First-principles data

[r2SCAN+rVV10] amorphous Ta2O5–Bi2O3–SiO2 (57.8 mol% Ta2O5, 14.7 mol% Bi2O3, 27.6 mol% SiO2) (remark: a learned potential made the glass; this method failed its lab check; its conductivities tend to be low): AF thermal conductivity at 100 K = 0.329 W/(m·K), AF thermal conductivity at 150 K = 0.437 W/(m·K), AF thermal conductivity at 200 K = 0.516 W/(m·K), AF thermal conductivity at 250 K = 0.575 W/(m·K), AF thermal conductivity at 400 K = 0.677 W/(m·K), AF thermal conductivity at 500 K = 0.712 W/(m·K)
[r2SCAN+rVV10] amorphous Ta2O5–TiO2 (33.3 mol% Ta2O5, 66.7 mol% TiO2) (remark: a learned potential made the glass; this method failed its lab check; its conductivities tend to be low): AF thermal conductivity at 600 K = 1.01 W/(m·K)
[r2SCAN+rVV10] amorphous Hf60Y34Nb6 oxide (remark: a learned potential made the glass; this method failed its lab check; its conductivities tend to be low): AF thermal conductivity at 600 K = 0.989 W/(m·K)
[r2SCAN+rVV10] amorphous La0.88Si0.12O1.17N0.26 (remark: a learned potential made the glass; this method failed its lab check; its conductivities tend to be low): AF thermal conductivity at 100 K = 0.416 W/(m·K), AF thermal conductivity at 150 K = 0.534 W/(m·K), AF thermal conductivity at 200 K = 0.609 W/(m·K), AF thermal conductivity at 250 K = 0.657 W/(m·K), AF thermal conductivity at 400 K = 0.726 W/(m·K), AF thermal conductivity at 500 K = 0.745 W/(m·K)
[r2SCAN+rVV10] amorphous Zr60La40 oxynitride with 30% N (remark: a learned potential made the glass; this method failed its lab check; its conductivities tend to be low): AF thermal conductivity at 600 K = 0.894 W/(m·K)
[r2SCAN+rVV10] amorphous Ta2O5–HfO2 (51.5 mol% Ta2O5, 48.5 mol% HfO2) (remark: a learned potential made the glass; this method failed its lab check; its conductivities tend to be low): AF thermal conductivity at 600 K = 0.783 W/(m·K)
[r2SCAN+rVV10] amorphous As43Sb18Se39 (at.%) (remark: a learned potential made the glass; this method failed its lab check; its conductivities tend to be low): AF thermal conductivity at 100 K = 0.143 W/(m·K), AF thermal conductivity at 150 K = 0.151 W/(m·K), AF thermal conductivity at 200 K = 0.154 W/(m·K), AF thermal conductivity at 250 K = 0.156 W/(m·K), AF thermal conductivity at 400 K = 0.158 W/(m·K), AF thermal conductivity at 500 K = 0.159 W/(m·K)
[r2SCAN+rVV10] amorphous Ta80Bi20 oxide (remark: a learned potential made the glass; this method failed its lab check; its conductivities tend to be low): AF thermal conductivity at 100 K = 0.337 W/(m·K), AF thermal conductivity at 150 K = 0.449 W/(m·K), AF thermal conductivity at 200 K = 0.530 W/(m·K), AF thermal conductivity at 250 K = 0.590 W/(m·K), AF thermal conductivity at 400 K = 0.691 W/(m·K), AF thermal conductivity at 500 K = 0.725 W/(m·K)
[r2SCAN+rVV10] amorphous B33H6Si61 (density 2.066 g/cm³) (remark: a learned potential made the glass; this method failed its lab check; its conductivities tend to be low): AF thermal conductivity at 100 K = 0.361 W/(m·K), AF thermal conductivity at 150 K = 0.483 W/(m·K), AF thermal conductivity at 200 K = 0.553 W/(m·K), AF thermal conductivity at 250 K = 0.595 W/(m·K), AF thermal conductivity at 400 K = 0.651 W/(m·K), AF thermal conductivity at 500 K = 0.666 W/(m·K)
[r2SCAN+rVV10] amorphous TiO2–La2O3–SiO2–HfO2 (49.4 mol% TiO2, 12.4 mol% La2O3, 22.5 mol% SiO2, 15.7 mol% HfO2) (remark: a learned potential made the glass; this method failed its lab check; its conductivities tend to be low): AF thermal conductivity at 600 K = 0.914 W/(m·K)
[r2SCAN+rVV10] amorphous Al2O3–Y2O3 (68 mol% Al2O3, 32 mol% Y2O3) (remark: a learned potential made the glass; this method failed its lab check; its conductivities tend to be low): AF thermal conductivity at 600 K = 1.28 W/(m·K)
[r2SCAN+rVV10] amorphous Ge18Te12Se70 (at.%) (remark: a learned potential made the glass; this method failed its lab check; its conductivities tend to be low): AF thermal conductivity at 600 K = 0.127 W/(m·K)
[r2SCAN+rVV10] amorphous B50C50 (density 2.099 g/cm³) (remark: a learned potential made the glass; this method failed its lab check; its conductivities tend to be low): AF thermal conductivity at 100 K = 0.434 W/(m·K), AF thermal conductivity at 150 K = 0.781 W/(m·K), AF thermal conductivity at 200 K = 1.11 W/(m·K), AF thermal conductivity at 250 K = 1.40 W/(m·K), AF thermal conductivity at 400 K = 1.96 W/(m·K), AF thermal conductivity at 500 K = 2.17 W/(m·K)
[r2SCAN+rVV10] amorphous Al2O3–B2O3–SiO2 (45 mol% Al2O3, 21.7 mol% B2O3, 33.3 mol% SiO2) (remark: a learned potential made the glass; this method failed its lab check; its conductivities tend to be low): AF thermal conductivity at 100 K = 0.436 W/(m·K), AF thermal conductivity at 150 K = 0.639 W/(m·K), AF thermal conductivity at 200 K = 0.788 W/(m·K), AF thermal conductivity at 250 K = 0.897 W/(m·K), AF thermal conductivity at 400 K = 1.08 W/(m·K), AF thermal conductivity at 500 K = 1.15 W/(m·K)
[r2SCAN+rVV10] amorphous Sb21Se79 (at.%) (remark: this method failed its lab check; its conductivities tend to be low): AF thermal conductivity at 100 K = 0.134 W/(m·K), AF thermal conductivity at 150 K = 0.140 W/(m·K), AF thermal conductivity at 200 K = 0.142 W/(m·K), AF thermal conductivity at 250 K = 0.144 W/(m·K), AF thermal conductivity at 400 K = 0.145 W/(m·K), AF thermal conductivity at 500 K = 0.145 W/(m·K)
[r2SCAN+rVV10] amorphous Ge32As29Se39 (at.%) (remark: a learned potential made the glass; this method failed its lab check; its conductivities tend to be low): AF thermal conductivity at 600 K = 0.189 W/(m·K)